Simulation summary

## AgHf2Mo (P4/mmm)
r2SCAN results
states at Fermi level with spin-orbit coupling: 0.74 per eV per atom